AuVO3 (space group Imma), (001) surface, on: cation by r2SCAN -> adsorption energy of H2O on a metal or metalloid ion -0.65 eV
melilite-type Ba2ZnGe2O7 (001), on: cation by r2SCAN -> adsorption energy of H2O on a metal or metalloid ion -1.10 eV, adsorption energy of NH3 on a metal or metalloid ion -0.70 eV, adsorption energy of H2O on a metal or metalloid ion less that of NH3 -0.40 eV